DFT results

HSE06 hybrid DFT run on MoNi2P2 (P-3m1) finished: volume of the unit cell = 63.90 Å³, number of formula units Z = 1
r2SCAN+U run on FePO4 (I-4) finished: volume of the unit cell (Z = 2) = 199.1 Å³
r2SCAN meta-GGA run on Ti9C2N4 (#165) finished: volume of the unit cell = 341.7 Å³, number of formula units Z = 2
r2SCAN+D4 run on LiBiS2 (#164) finished: volume of the unit cell (Z = 3) = 255.1 Å³
DFT (PBEsol) run on Sc5SiTe5 (#12) finished: volume of the unit cell = 556.2 Å³, number of atoms in the cell = 22
r2SCAN+rVV10 run on CaO6Br2 (C2/c) finished: volume of the unit cell = 528.8 Å³, number of atoms in the cell = 36
optB86b-vdW run on Pt (platinum) (#225) finished: volume of the unit cell (4 atoms) = 61.57 Å³
r2SCAN meta-GGA run on Pt5Se4 (#14) finished: volume of the unit cell (18 atoms) = 338.0 Å³
HSE06 hybrid DFT run on Fr2As3 (Fmmm) finished: volume of the unit cell (40 atoms) = 1714 Å³
r2SCAN meta-GGA run on Rh2Si3Bi (#6) finished: volume of the unit cell (78 atoms) = 1416 Å³
r2SCAN meta-GGA run on Cr2RhIr (#25) finished: volume of the unit cell (4 atoms) = 53.84 Å³
MACE-MPA-0 (machine-learned potential) run on MnFe2Pt2Ni5 (P4/mmm) finished: volume of the unit cell = 125.0 Å³, number of formula units Z = 1
SevenNet-0 (machine-learned potential) run on Al (Fm-3m) finished: volume of the unit cell = 65.83 Å³, number of atoms in the cell = 4
r2SCAN+rVV10 run on LaPtCd2 (#63) finished: volume of the unit cell (16 atoms) = 366.9 Å³, volume per atom = 22.93 Å³
r2SCAN meta-GGA run on GdScBe2Si2 (#187) finished: volume of the unit cell = 98.94 Å³, number of formula units Z = 1, volume per atom = 16.49 Å³
r2SCAN meta-GGA run on CuMg2IrO6 (P1) finished: volume of the unit cell = 102.8 Å³, number of atoms in the cell = 10